First-principles data

compound  symmetry  functional  result
Pr4B4O11F2  C2/c  r²SCAN shifted to the HSE06 gap  RI at 589 nm (almost normal to the bc plane) 1.85; b-axis refractive index at 589 nm 1.85; n(589 nm) at 7° from c 1.88
Ca3TcO6  R-3, no. 148  r²SCAN shifted to the HSE06 gap  n(E ⊥ c) at 589 nm 0.88; nc(589 nm) 1.14
Cs2MoS4  Pnma  r²SCAN+rVV10 shifted to the HSE06 gap  RI at 589 nm (along a) 2.48; b-axis refractive index at 589 nm 2.52; nc(589 nm) 2.52
CsTlCoCl4  P21/m, no. 11  r²SCAN+U+rVV10 shifted to the HSE06 gap  b-axis refractive index at 589 nm 1.82; n(589 nm) at 11° from c 1.84; refractive index at 589 nm for light polarized at 27° to a 1.86